Calculated properties

formula	space group	system	measured	theory	remark	result
monoclinic SnPuCsTe3	P21/m, No. 11	-	-	r2SCAN+rVV10	-	E_form -1.06 eV/atom
monoclinic Ga6P2As3Sb(010) slab	Cm, No. 8	17.9 Å thick film	-	HSE06	-	calculated energy gap 1.54 eV
CuAu5	Cmmm	-	-	r2SCAN	-	average Bader charge of Cu 0.44 e; average Bader charge of Au -0.09 e
monoclinic U2LaNa3S6	C2/m, No. 12	-	-	r2SCAN	-	atomic volume 24.6 Å^3/atom
monoclinic V3ZnO8	P21/m, No. 11	-	-	r2SCAN+U shifted to the HSE06 gap	-	n(0) 2.19; electronic dielectric constant 4.78; index of refraction n for 589 nm light 2.48; static electronic birefringence 0.236; birefringence (λ = 589 nm) 0.631; direct absorption onset at α = 1 μm⁻¹ 2.11 eV
orthorhombic CdLiNa2Br5	Cmc21, No. 36	-	-	r2SCAN+rVV10	-	electron effective mass along a 0.31 m0; electron effective mass along c 0.37 m0; electron effective mass along b 0.39 m0
CdS(10-10) covered by Sb	-	-	-	r2SCAN	-	γ_int 0.732 J/m^2
orthorhombic Ag2K4AsP	Amm2, No. 38	-	-	HSE06	-	calculated direct gap Eg^dir 1.96 eV; calculated Eg (with SOC) 1.81 eV
rhombohedral Ti2Te3	R-3, No. 148	-	-	r2SCAN+rVV10	-	E_form -0.87 eV/atom
Nb3GaC2	P63/mmc	(10-11) surface	-	r2SCAN	-	surface energy σ 2.24 J/m^2
tetragonal LiSbTe2	P4mm, No. 99	-	-	BEEF-vdW	-	calculated minimum direct band gap 0.364 eV
rhombohedral BiAgY2O6	R3, No. 146	-	-	r2SCAN	-	r2SCAN-calculated gap in the absence of spin-orbit effects 1.05 eV
trigonal AlCo2Si2	P-3m1, No. 164	(0001) biaxial strain, ε = +3%	-	HSE06	-	atomic volume 12.4 Å^3/atom
tetragonal Ga5Rh	I4/mcm, No. 140	-	-	r2SCAN	-	product of resistivity and electron mean free path along the least favourable axis 20.0 ×10⁻¹⁶ Ω m²
monoclinic Hf5C4O	C2/m, No. 12	-	-	r2SCAN	metallic, and in good metals electrons carry most of the heat	ratio of bulk modulus to shear modulus 1.30; vl 6.15 km s⁻¹; shear-wave speed cs 3.79 km s⁻¹; Debye velocity 4.18 km s⁻¹; Debye temperature 538 K; glass limit of κ_lat 1.4 W/(m K)
orthorhombic MgSr2BaSe4	Cmcm, No. 63	-	-	r2SCAN+rVV10	-	effective hole mass along the crystallographic c axis 0.54 m0; effective hole mass parallel to a 2.0 m0; hole effective mass along b 2.2 m0
hexagonal CuLiS	P-6m2, No. 187	-	-	LDA	-	lowest ω_opt(Γ) (< 0 if imaginary) 133.8 1/cm
Pd3PtZn4	Pmmm	-	-	r2SCAN	elastically unstable	stiffness matrix element C44 -20.2 GPa; stiffness matrix element C55 79.7 GPa; stiffness matrix element C66 79.8 GPa
rhombohedral Fe8HfMg3	R3m, No. 160	-	-	r2SCAN	-	Hf 5d electron count per atom (filled states) 3.4; EF-referenced center of mass of the occupied Hf 5d partial DOS -2.19 eV; Fe 3d electron count per atom (filled states) 6.8; EF-referenced center of mass of the occupied Fe 3d partial DOS -2.36 eV
CsCl-type OsTi	-	-	a = 3.077 Å (B2)	BEEF-vdW	-	lattice parameter a 3.097 angstrom
ZnBr2	I41/acd	-	formation enthalpy = -1.13 eV/atom (298 K)	HSE06	it relaxed far from the starting structure	E_form -1.07 eV/atom
tetragonal PdNbZr	P4/nmm, No. 129	-	-	r2SCAN	-	interband part of Im ε(ω) at a photon energy of 0.5 eV 76; interband part of Im ε(ω) at a photon energy of 0.75 eV 53; interband part of Im ε(ω) at a photon energy of 1 eV 47; interband part of Im ε(ω) at a photon energy of 1.25 eV 32; interband part of Im ε(ω) at a photon energy of 1.5 eV 27; interband part of Im ε(ω) at a photon energy of 2 eV 24
CaVRhO4	P21/c, No. 14	disordered solid solution	-	r2SCAN+U	-	E_form -2.27 eV/atom
hexagonal Fe6Si2B	P-62m, No. 189	-	-	PBEsol	-	minority-spin electron-phonon coupling constant λ 0.68; λtr (minority spin) 0.67
orthorhombic NaKTe	Pnma, No. 62	magnesium substituting for sodium, in the growth environment that most promotes this defect	-	r2SCAN+rVV10 with HSE06 band edges	further charges may be stable	formation energy for EF in the middle of the band gap -0.22 eV
rhombohedral CsClF2	R-3m, No. 166	-	-	PBEsol	without LO-TO splitting	highest phonon wavenumber at q = 0 (without LO–TO splitting) 454 1/cm
triclinic C24H34CoN2O10	P-1, No. 2	-	-	r2SCAN+rVV10	-	⟨V_Bader⟩(N) 12.6 Å3; ⟨V_Bader⟩(H) 5.6 Å3; ⟨V_Bader⟩(Co) 9.3 Å3; ⟨V_Bader⟩(C) 8.8 Å3; ⟨V_Bader⟩(O) 16.1 Å3
tetragonal AuNiTi2	P4mm, No. 99	-	-	LDA	-	Debye temperature from elastic wave velocities 368.8 K
SnWO5	Amm2	-	-	HSE06	without LO-TO splitting	highest phonon wavenumber at q = 0 (without LO–TO splitting) 942 1/cm
hexagonal Nb4ScS8	P63/mmc, No. 194	-	-	r2SCAN	-	product of resistivity and electron mean free path along the least favourable axis 151 ×10⁻¹⁶ Ω m²
orthorhombic Rh13Cr3	Amm2, No. 38	external pressure of 16 GPa	-	PBEsol	doubtful	atomic volume 12.5 Å^3/atom
trigonal SnMg5S4Te2	P3m1, No. 156	-	-	TASK	-	CBM effective mass 1.08 m0